DFT results

According to HSE, the lanthanum rhenium oxide La$_2$Re$_2$O$_7$ (Cmc2$_1$) has a calculated E$_g$ of 2.44 eV.